Calculated properties

## Ca4Ni3PtGa2 [Cm]
r²SCAN results
formation enthalpy: -0.51 eV/atom

## Li2SiN2 [I4/mmm]
LDA results
formation enthalpy: -0.57 eV/atom

## NiO2 [P63mc]
r²SCAN+U+rVV10 results
formation enthalpy: -0.67 eV/atom

## WCoSi [Pnma]
r²SCAN results
formation enthalpy: -0.30 eV/atom

## Pd25Ge9 [P-3]
r²SCAN+rVV10 results
formation enthalpy: -0.46 eV/atom

## LiAgIn2Se3S [P1]
LDA results
remark: doubtful: it includes the strain energy of another functional's geometry
formation enthalpy: -0.62 eV/atom

## BaAg3In3 [Pmmn]
r²SCAN results
formation enthalpy: -0.31 eV/atom

## TiTa4W3 [Pmmm]
r²SCAN results
formation enthalpy: -0.06 eV/atom

## EuFe4P12 [Im-3]
r²SCAN results
formation enthalpy: -0.52 eV/atom

## ordered TaTe0.5Se1.5 [P-6m2]
r²SCAN+rVV10 results
formation enthalpy: -0.79 eV/atom

## In3GaAl2Sb6 [Pmm2]
GGA-PBEsol results
formation enthalpy: -0.09 eV/atom

## TaMnSi2 [Immm]
r²SCAN results
formation enthalpy: -0.45 eV/atom

## MgAsP [C222], 2 + 2 superlattice
MACE-MPA-0 (machine-learned potential) results
formation enthalpy: -0.27 eV/atom

## ZrTiW4 [F-43m]
r²SCAN results
formation enthalpy: -0.04 eV/atom

## Rb3Sc3Te4Se2 [C2/m]
vdW-DF3-opt1 results
remark: doubtful: it includes the strain energy of another functional's geometry
formation enthalpy: -1.44 eV/atom

## FeCo4In5 [P4/mmm]
r²SCAN results
formation enthalpy: 0.19 eV/atom